Calculated properties

crystal; symmetry; functional; result
SrMg2Ni9 intermetallic; #166; r2SCAN; "EFG Vzz (Sr) 2.69 ×10²¹ V/m²; Sr quadrupolar asymmetry parameter ηQ 0.00; magnitude of e²qQ/h at the Sr site 19.9 MHz; highest zero-field quadrupole resonance frequency of the Sr nuclei 3.31 MHz; EFG Vzz (Mg) 0.14 ×10²¹ V/m²; Mg quadrupolar asymmetry parameter ηQ 0.00"
zinc zirconium niobium oxide (ZnZrNb2O8); #3; r2SCAN; "high-frequency dielectric constant ε∞ 5.13; lattice contribution to the static dielectric constant 27.6; optical refractive index 2.26; optical anisotropy Δn 0.146; normal-incidence reflectance below the band gap 0.150; optical polarizability 19.3 Å³ per formula unit"
Hf3Ni2IrCu3Al3; #44; HSE06; theoretical electronic band gap 0.00 eV
CaCo2Si2N; #139; r2SCAN; "ε″ (interband, 0.5 eV) 20; ε″ (interband, 0.75 eV) 15; ε″ (interband, 1 eV) 9.1; ε″ (interband, 1.25 eV) 8.7; ε″ (interband, 1.5 eV) 9.9; ε″ (interband, 2 eV) 12"